DFT results

calcium iridium zinc carbide Ca2IrZnC (space group P4/mmm, no. 123)
functional: r²SCAN
energy above hull: 89 meV/atom
cohesive energy: 4.41 eV/atom
states at Fermi level: 0.41 per eV per atom
unenhanced Sommerfeld coefficient: 4.85 mJ/(mol K²)
density: 5.85 g/cm³
formation energy with spin-orbit coupling: -0.331 eV/atom

yttrium iron ruthenium germanide YFeRuGe2 (space group I-4m2, no. 119)
functional: r²SCAN
energy above hull: 24 meV/atom
cohesive energy: 5.13 eV/atom
states at Fermi level: 0.49 per eV per atom
unenhanced Sommerfeld coefficient: 5.75 mJ/(mol K²)
density: 7.62 g/cm³

intermetallic Ni8Sn (space group I4/mmm, no. 139), biaxial ε_∥ = +1.5%, (001) plane
functional: PBEsol+DMFT
electronic heat capacity coefficient γ: 83.034 mJ/(mol K²)

intermetallic YPt2Zn3 (space group Immm, no. 71)
functional: r²SCAN
energy above hull: 108 meV/atom
cohesive energy: 4.01 eV/atom
states at Fermi level: 0.33 per eV per atom
unenhanced Sommerfeld coefficient: 4.68 mJ/(mol K²)
density: 10.53 g/cm³
formation energy with spin-orbit coupling: -0.675 eV/atom